Simulation summary

## BaSrPt (No. 107)
hybrid DFT (HSE06) results
N(E) within ~0.2 eV of E<sub>F</sub>: 0.451 states/eV per atom
Voigt–Reuss–Hill shear modulus: 10.77 GPa
Young's modulus E in the Hill approximation: 28.04 GPa
second-order elastic constant C<sub>11</sub>: 62.20 GPa
second-order elastic constant C<sub>12</sub>: 8.32 GPa
second-order elastic constant C<sub>13</sub>: 9.83 GPa

## monoclinic gallia, vacancy on the O sublattice (VO), on the 4i (0.16, 0, 0.61) site
DD-RSH-CAM results
remark: further charges may be stable
(+2/0) thermodynamic transition level above the valence band edge: 4.14 eV
(+2/0) thermodynamic transition level below the conduction band edge: 1.59 eV

## C<sub>18</sub>H<sub>26</sub>CuN<sub>4</sub>O<sub>4</sub> (No. 2)
r2SCAN+rVV10 results
net magnetization: 0.02 μB per atom

## Tm10Mn13C18 (I-43m)
DFT (r2SCAN) results
Tm 5d projected DOS at the Fermi level (states/eV per Tm atom): 0.18
Mn 3d projected DOS at the Fermi level (states/eV per Mn atom): 0.52
C 2p projected DOS at the Fermi level (states/eV per C atom): 0.12